DFT results

Crystal & Symmetry & Case & Method & Remark & Result \\
\hline
La$_{2}$Ta$_{2}$O$_{7}$F$_{2}$ & C2/m, no. 12 & - & r2SCAN meta-GGA & - & vibrational free energy at 50 K 59 meV/atom; vibrational free energy at 100 K 57 meV/atom; vibrational free energy at 200 K 46 meV/atom; vibrational free energy at 298 K 27 meV/atom; vibrational free energy at 600 K -69 meV/atom; vibrational free energy at 1000 K -253 meV/atom \\
TiNb$_{2}$C$_{2}$ & C2/c, no. 15 & - & r2SCAN meta-GGA & - & stiffness coefficient c$_{46}$ 48.2 GPa \\
NiAuSe$_{2}$ & P6$_{3}$/mmc, no. 194 & - & r2SCAN meta-GGA & - & free-carrier plasma frequency 2.73 eV; root-mean-square Fermi velocity 4.54 ×10⁵ m/s; interconnect figure of merit ρλ 31.6 ×10⁻¹⁶ Ω m²; min. plasma freq. 1.09 eV; highest plasma frequency ω$_{p}$ in any direction 3.26 eV; ρ × λ (best axis) 22.7 ×10⁻¹⁶ Ω m² \\
Au$_{4}$In$_{2}$Si & P2$_{1}$/m, no. 11 & - & r2SCAN meta-GGA & - & Au-5d N(E$_{F}$) per eV per Au atom 0.077; In-5s N(E$_{F}$) per eV per In atom 0.12; In-5p N(E$_{F}$) per eV per In atom 0.35; Si-3p N(E$_{F}$) per eV per Si atom 0.40 \\
Ca$_{2}$PdZn$_{2}$ & Immm, no. 71 & - & r2SCAN meta-GGA & - & ħΩ_p 4.8 eV; RMS Fermi speed 0.56 ×10⁶ m/s; density of states at the Fermi level for both spins 0.61 per eV per atom; λ$_{ep}$ 0.42; transport electron-phonon coupling constant 0.43; energy below which phonons contribute 50% of the transport coupling constant λ$_{tr}$ 12 meV \\
MnTe2 & Cmcm & neutral Mn-on-Te antisite, 24-atom cell, Te-rich & DFT-LDA & doubtful: it includes the strain energy of another functional's geometry & ΔE$_{f}$ 1.46 eV \\
CaEuAu$_{2}$Bi$_{2}$ & P3m1, no. 156 & - & r2SCAN+rVV10 & - & distance between the nearest gold and bismuth atoms 2.86 Å; distance between the nearest calcium and gold atoms 3.10 Å; distance between the nearest europium and gold atoms 3.18 Å \\
PaPt$_{3}$ & P6$_{3}$/mmc, no. 194 & - & r2SCAN meta-GGA & - & temperature coefficient of resistivity at room temperature 0.34 % per K; specific electrical resistance at 77 K 5.5 micro-ohm cm; 300 K resistivity of a 8 nm line along the most conductive of the three axes 47 micro-ohm cm; current-weighted electron mean free path at room temperature 9.4 nm; Drude relaxation time at room temperature 16 fs; κ$_{e}$ (Wiedemann–Franz, 300 K) 28 W/(m K) \\
Ca$_{2}$Pd$_{4}$Sb$_{3}$ & Cmce, no. 64 & - & r2SCAN meta-GGA & - & Ca-3d N(E$_{F}$) per eV per Ca atom 0.19; Pd-4d N(E$_{F}$) per eV per Pd atom 0.20; Sb-5s N(E$_{F}$) per eV per Sb atom 0.043; Sb-5p N(E$_{F}$) per eV per Sb atom 0.37 \\
SrCu$_{4}$Sb$_{2}$ & P4$_{2}$/mnm, no. 136 & - & r2SCAN meta-GGA & - & real permittivity ε′ at 633 nm -1.5; ε$_{2}$ at 633 nm 18 \\
SrAu$_{2}$ & I4$_{1}$/amd, no. 141 & - & r2SCAN meta-GGA & - & Sr-4d N(E$_{F}$) per eV per Sr atom 0.38; Au-5d N(E$_{F}$) per eV per Au atom 0.058 \\
ordered In$_{0.2}$Ga$_{0.8}$Sb & R3m, no. 160 & -1.2% equibiaxial strain in (0001) & DFT (PBEsol) & - & lowest ω$_{opt}$(Γ) (< 0 if imaginary) 27.85 cm⁻¹ \\
Mo$_{9}$Si & I4$_{1}$/a, no. 88 & - & r2SCAN meta-GGA & - & enthalpy of formation -0.05 eV/atom \\
SrCoTeO$_{5}$ & C2/c, no. 15 & - & r2SCAN+U shifted to the HSE06 gap & - & long-wavelength refractive index 1.89; clamped-ion dielectric permittivity ε(∞) 3.57; 589 nm refractive index 1.94; long-wavelength birefringence 0.053; Δn(589 nm) 0.060; V-number 25 \\
Ni$_{5}$SiSb & P4/mmm, no. 123 & - & r2SCAN meta-GGA & - & interband ε$_{2}$ at 3 eV 9.0; interband ε$_{2}$ at 5 eV 8.3 \\
monoclinic InTaO$_{4}$(010)/trirutile MgTa$_{2}$O$_{6}$(101) & - & - & r2SCAN+rVV10 with HSE06 band edges & - & valence band offset E$_{v}$(InTaO$_{4}$) − E$_{v}$(MgTa$_{2}$O$_{6}$) 0.420 eV; conduction band offset E$_{c}$(InTaO$_{4}$) − E$_{c}$(MgTa$_{2}$O$_{6}$) 1.33 eV \\
InAsSe$_{3}$ & Cmc2$_{1}$, no. 36 & selenium vacancy defect, 4a position (0, 0.08, 0.34), optimal growth conditions for forming this defect & r2SCAN+rVV10 with HSE06 band edges & further charges may be stable & formation energy E$_{f}$ of the defect with charge -4 for a Fermi level at the top of the valence band 6.25 eV \\
SrPd2Al3 & P6/mmm & - & HSE06 hybrid DFT & - & cell volume per atom 18.9 A^3/atom \\
Ba7Au4Zn & Cm & - & r2SCAN meta-GGA & - & J$_{s}$ 0.004 T; P(E$_{F}$) 5 % \\
KLi$_{2}$As & Pmmn, no. 59 & - & r2SCAN meta-GGA & - & K 3p orbital occupancy per atom 6.0; occupied K 3p band centre relative to the VBM -14.82 eV; As 4s orbital occupancy per atom 1.7; occupied As 4s band centre relative to the VBM -9.34 eV; As 4p orbital occupancy per atom 4.9; occupied As 4p band centre relative to the VBM -1.22 eV \\
ordered Sr$_{0.5}$Ca$_{0.5}$MgIn & P-3m1, no. 164 & - & r2SCAN meta-GGA & - & Sr-site V$_{zz}$ -1.99 ×10²¹ V/m²; η$_{Q}$(Sr) 0.00; size of the Sr NMR quadrupolar coupling C$_{Q}$ 14.7 MHz; highest Sr NQR frequency 2.44 MHz; Ca-site V$_{zz}$ 0.30 ×10²¹ V/m²; η$_{Q}$(Ca) 0.00 \\
RbBaF6 & Pm-3 & - & HSE06 hybrid DFT & - & max abs(m) in F atomic spheres 0.48 μB \\
BaGaAl & C2 & - & r2SCAN meta-GGA & - & density of states at the Fermi energy 0.27 per eV per atom \\
Mg$_{3}$ScAg$_{4}$ & P4/mmm, no. 123 & - & DFT (PBEsol) & - & lowest ω$_{opt}$(Γ) (< 0 if imaginary) 46.44 cm⁻¹; basal-plane resistivity due to electron-phonon scattering at room temperature 12.00 micro-ohm cm; c-axis electron-phonon resistivity at room temperature 10.31 micro-ohm cm; λ 0.298; electron mean free path at room temperature 9.920 nm \\
ordered ScAs$_{0.5}$Sb$_{0.5}$ & R-3m, no. 166 & P2/m ordering, 50% unlike pairs & r2SCAN meta-GGA & - & unit-cell edge length a 4.019 Å; c-axis lattice parameter 19.62 Å; volumetric mass density 5.185 g/cm³; average distance from each atom to its closest neighbor 2.804 Å \\
Cu2Au3Ga2 & C2/m & - & r2SCAN meta-GGA & - & optical reflectivity R at 450 nm 60 %; optical reflectivity R at 550 nm 73 %; optical reflectivity R at 633 nm 77 %; optical reflectivity R at 650 nm 77 % \\
brannerite-type MnV$_{2}$O$_{6}$ & C2/m, no. 12 & - & r2SCAN+U & - & mean Mn on-site force constant 121 N/m; mean V on-site force constant 597 N/m; mean O on-site force constant 238 N/m \\
Au(001) on MgWO4(010) (wolframite structure) & - & - & r2SCAN+rVV10 & - & interfacial separation 2.48 Å \\
Cu3Ni2RhO6 & C2/m & - & r2SCAN+U & - & bulk modulus B 151 GPa \\
Fe$_{3}$Sn$_{4}$ & C2/m, no. 12 & - & DFT (PBEsol) & - & net magnetization 0.00 μ_B/atom \\
Al$_{4}$GeO$_{8}$ & C2/m, no. 12 & - & r2SCAN meta-GGA & - & band center of the strongest IR absorption 661 cm⁻¹; intensity of the strongest IR band 2112 km/mol; combined IR intensity of all vibrational modes 9880 km/mol; highest polar longitudinal optical phonon frequency 947 cm⁻¹ \\
Zr$_{12}$TaIn$_{3}$ & P4/mmm, no. 123 & - & r2SCAN meta-GGA & - & Fermi-level DOS including spin-orbit effects 0.91 per eV per atom \\